Computed values

trigonal Bi3SbTe6 in P-3m1, #164 | r2SCAN+rVV10 | total magnetic moment per formula unit: 0.00 μB
FePS3 in C2/m | GGA-PBE (remark: other calculations of this phase find no net moment) | net magnetisation: 3.83 μB per formula unit
Na3LiSi3B9 in R-3m | r²SCAN | total spin moment: 0.00 μB per formula unit
tetragonal CuCd2InSe4 in I-42m, #121 | HSE | net magnetic moment: 0.00 μB/formula unit
cubic MgIn2S4 in Fd-3m, #227 | r2SCAN+rVV10 | magnetic moment per formula unit: 0.00 μB
Mg3Ti3CdC2 in R3m | r²SCAN | magnetic moment: 0.00 μB/formula unit
AlVAs2I2 in Cm | SCAN (remark: another spin order may be lower) | total spin moment: 1.00 μB per formula unit
CuAg5 in P-62m | r²SCAN | magnetic moment: 0.00 μB/formula unit
β-MnB | GGA-PBEsol | net magnetic moment: 1.7 μB/formula unit
tetragonal Ba3CrO5 in I4/mcm, #140 | r2SCAN+U | total magnetic moment: 0.00 μB per formula unit
monoclinic La2CuRhO6 in P21/m, #11 | r²SCAN | magnetic moment: 0.00 μB per formula unit
orthorhombic YIn2N3 in Pnnm, #58 | r²SCAN | net magnetic moment: 0.00 μB/formula unit
monoclinic Pb2(NO3)F3 in Cm, #8 | r2SCAN+rVV10 | net moment per formula unit: 0.00 μB
tetragonal Ga3Fe5N in I4mm, #107 | r²SCAN (remark: another spin order may be lower) | net moment: 9.7 μB/formula unit
Al8BiP7 in F-43m | r²SCAN | total magnetic moment per formula unit: 0.00 μB
M-YTaO4 in C2/c | r²SCAN | net magnetisation: 0.00 μB per formula unit
monoclinic La2ScVS6 in P21/c, #14 | r²SCAN | total magnetic moment per formula unit: 2.0 μB
Fe4Co3Mn in P4/mmm | GGA-PBEsol (remark: another spin order may be lower) | net moment: 16.41 μB/formula unit
tetragonal Sc6Co4NiPd in I4/mmm, #139 | HSE12 (remark: another spin order may be lower) | total magnetic moment per formula unit: 1.85 Bohr magnetons
triclinic TaVTe5Se3 in P1, #1 | TPSS (remark: another spin order may be lower) | net magnetic moment: 0.76 μB per formula unit
monoclinic Lu11Y12PdO24(O2)12 in Cm, #8 | r²SCAN (remark: the magnetic order is undecided) | magnetic moment: 3.00 μB per formula unit
Rb2(SH)I in P21/m | r2SCAN+rVV10 | net magnetic moment: 0.00 μB/formula unit
trigonal PdNi in P-3m1, #164 | r²SCAN (remark: another spin order may be lower) | net magnetic moment: 1.07 μB per formula unit
orthorhombic CdMnS2 in Pmm2, #25 | r²SCAN (remark: not the ground state) | magnetic moment per formula unit: 5.0 μB
LuHf2Ir3Sn3 in I-4m2 | r²SCAN | magnetic moment per formula unit: 0.00 μB
ZrRh6Ge4 in P-6m2 | r²SCAN | net magnetic moment: 0.00 μB/formula unit
tetragonal TiWN3 in P4/nmm, #129 | r²SCAN | net magnetic moment: 0.00 μB per formula unit
Sc3Mn2Pd in P4/mmm | r²SCAN (remark: another spin order may be lower) | magnetic moment per formula unit: 4.88 μB
monoclinic Mg5CoS6 in C2/m, #12 | TASK (remark: another spin order may be lower) | net magnetisation: 3.00 μB per formula unit
tetragonal BaZnSb2 in I4/mmm, #139 | r²SCAN | total magnetic moment per formula unit: 0.00 μB
monoclinic La2NiAlO6 in C2/m, #12 | optB88-vdW | magnetic moment: 1.0 μB/formula unit
tetragonal Pt5NiP in P4/mmm, #123 | SOGGA11 | magnetic moment per formula unit: 0.00 μB